Computed values

compound  space group  theory  result
Hf2Fe2Co5  Fmmm, No. 69  r2SCAN + SOC  orbital moments (spins along c, Hf) -0.024 μB; orbital moments (spins along c, Fe) 0.058 μB; orbital moments (spins along a, Fe) 0.062 μB
Y2Fe4RhB4  Fmmm  r2SCAN + SOC  orbital moments (spins along c, Y) -0.001 μB; orbital moments (spins along c, Rh) 0.011 μB; orbital moments (spins along b, Y) -0.003 μB; orbital moments (spins along b, Rh) 0.008 μB
HfTaFe4  F-43m, No. 216  r2SCAN + SOC  orbital moments (spins along a, Hf) -0.030 μB; orbital moments (spins along a, Ta) -0.029 μB; orbital moments (spins along a, Fe) 0.053 μB
Fe2Ru2Ir5  C2/m  r2SCAN + SOC  orbital moments (spins along b, Fe) 0.085 μB
YCo3Zn2  P6/mmm, No. 191  r2SCAN + SOC  orbital moments (spins along c, Co) 0.081 μB; orbital moments (spins along a, Co) 0.073 μB
La3FeAl3Si2  P-62m  r2SCAN + SOC  orbital moments (spins along b, La) -0.002 μB
Ti3VPt12  P4/mmm, No. 123  r2SCAN + SOC  orbital moments (spins along c, V) 0.012 μB; orbital moments (spins along a, V) 0.011 μB
NiPd3  I4/mmm  r2SCAN + SOC  orbital moments (spins along c, Ni) 0.088 μB; orbital moments (spins along a, Ni) 0.084 μB
Li3GdAs2  P-3m1, No. 164  r2SCAN + SOC  orbital moments (spins along a, Gd) 0.013 μB
K2NaMnCl6  I4/m, No. 87  r2SCAN + SOC  orbital moments (spins along c, Mn) -0.009 μB
Cr2FeIr  Immm, No. 71  r2SCAN + SOC  orbital moments (spins along a, Fe) 0.072 μB; orbital moments (spins along b, Cr) 0.020 μB; orbital moments (spins along b, Fe) 0.062 μB
HfZrCoCu  F-43m, No. 216  r2SCAN + SOC  orbital moments (spins along a, Hf) -0.006 μB; orbital moments (spins along a, Zr) -0.026 μB; orbital moments (spins along a, Co) 0.070 μB; orbital moments (spins along a, Cu) 0.006 μB
CrGeSe3  R-3, No. 148  r2SCAN + SOC  orbital moments (spins along c, Se) 0.001 μB
KBe2CrF8  R-3, No. 148  r2SCAN + SOC  orbital moments (spins along c, Cr) -0.026 μB; orbital moments (spins along a, Cr) -0.027 μB
RbK2CuF8  P2/m, No. 10  r2SCAN + SOC  orbital moments (spins along [1 0 0.63], Cu) 0.008 μB; orbital moments (spins along [−0.98 1 0.61], Cu) 0.036 μB
Hf4Fe3Pd  Pmmm, No. 47  r2SCAN + SOC  orbital moments (spins along c, Pd) 0.007 μB; orbital moments (spins along a, Pd) 0.015 μB
NaCaMnO4  Cmcm  r2SCAN + SOC  orbital moments (spins along a, Mn) -0.021 μB; orbital moments (spins along b, Mn) -0.024 μB
CuPd2F6  C2/c, No. 15  r2SCAN + SOC  orbital moments (spins along b, Cu) 0.026 μB; orbital moments (spins along [0.77 0 1], Cu) 0.029 μB
Hf2TaFe  P4/mmm  r2SCAN + SOC  orbital moments (spins along c, Fe) 0.019 μB
CrMn2Ir  P4/mmm, No. 123  r2SCAN + SOC  orbital moments (spins along c, Cr) 0.013 μB; orbital moments (spins along [110], Cr) -0.007 μB
HfFeNiAl  F-43m, No. 216  r2SCAN + SOC  orbital moments (spins along c, Ni) 0.030 μB; orbital moments (spins along a, Fe) 0.023 μB; orbital moments (spins along a, Ni) 0.010 μB
Nb2Fe3Al  P63/mmc  r2SCAN + SOC  orbital moments (spins along a, Nb) -0.007 μB
V2FePt3  Cmmm  r2SCAN + SOC  orbital moments (spins along b, V) 0.020 μB; orbital moments (spins along a, V) 0.027 μB
NiRh5Pt4  P4/mmm  r2SCAN + SOC  orbital moments (spins along c, Ni) 0.058 μB; orbital moments (spins along a, Ni) 0.053 μB
Rh2VSi  I4/mmm, No. 139  r2SCAN + SOC  orbital moments (spins along c, Rh) -0.001 μB; orbital moments (spins along a, Rh) -0.003 μB; orbital moments (spins along a, V) 0.003 μB